DFT-r2SCAN run on SrBiRuO₆ (space group P-31c, trigonal) finished: bulk modulus = 92 GPa
r²SCAN-L run on MgTaRh₂ (space group Fm-3m, cubic) finished: density of states within about 0.2 eV of the Fermi level = 0.771 states/eV per atom, mean Fermi velocity = 3.085 10⁵ m/s
r²SCAN+rVV10 run on GdNpSe4 (space group Imm2) finished: plasma frequency = 1.61 eV, rms Fermi velocity = 2.02 ×10⁵ m/s, resistivity times mean free path = 54.7 ×10⁻¹⁶ Ω m², lowest plasma frequency = 0.69 eV, highest plasma frequency = 2.61 eV, resistivity times mean free path along best axis = 26.7 ×10⁻¹⁶ Ω m²
r²SCAN+U run on VP₄O₁₂ (space group Pbcn, orthorhombic) finished: electron density of states mass = 9.7 m_e, effective density of conduction states at 300 K = 7.6e+20 per cm³, distance to the next conduction band of its spin = 0.00 eV, distance to the conduction bottom of the other spin = 0.78 eV, hole mass = 13 m_e, hole density of states mass = 6.7 m_e